DFT results

Ca2 O8 Pa1 Pu1 (Cmmm) | r²SCAN | volume of the conventional unit cell: 356.4 Å³ | number of formula units Z: 2